When Cu2S2Se2SnZn (Fmm2, orthorhombic) is calculated with r²SCAN, harmonic, the zero-point energy by r2SCAN is 31.4 meV per atom and the vibrational entropy at 298 K by r2SCAN is 280.8 J/(mol K).
When In2V2O7 (C2/m) is calculated with harmonic phonons (r²SCAN, with PBEsol+U's Born charges), the zero-point energy by r2SCAN is 67.8 meV per atom, the vibrational entropy at 298 K by r2SCAN is 212 J/(mol K) and the harmonic heat capacity at 298 K by r2SCAN is 208 J/(mol K).
When Mg2S4TeZn3 (I-4m2, tetragonal) is calculated with r²SCAN, harmonic, the zero-point energy by r2SCAN is 38.2 meV per atom and the vibrational entropy at 298 K by r2SCAN is 309 J/(mol K).
We ran r²SCAN, harmonic on AsK (P212121, orthorhombic) and found that its zero-point energy by r2SCAN is 22.0 meV per atom and its vibrational entropy at 298 K by r2SCAN is 84.6 J/(mol K).